First-principles data

formula & space group & theory & result \\
\hline
UAsSe & P4/nmm & N12 & cell volume V 126.7 Å³; number of formula units Z 2; volume per atom 21.12 Å³ \\
Ba4Bi2O & I4mm & r²SCAN+rVV10 & cell volume V (14 atoms) 519.1 Å³ \\
tetragonal sodium gallate & I-42d & PET-OMat-S (machine-learned potential) & cell volume V (Z = 4) 216.4 Å³ \\
tetragonal PtIn5 & I4/mcm & PET-MAD-S 1.6 (machine-learned potential) & cell volume V 554.6 Å³; number of atoms in the cell 24 \\